Formula  Space group  Functional  Energy above hull [meV/atom]  Cohesive energy [eV/atom]  States at Fermi level [per eV per atom]  Unenhanced Sommerfeld coefficient [mJ/(mol K²)]  Density [g/cm³]
MgMn3Pd6  No. 2  r2SCAN meta-GGA  17  4.12  0.33  7.9  9.16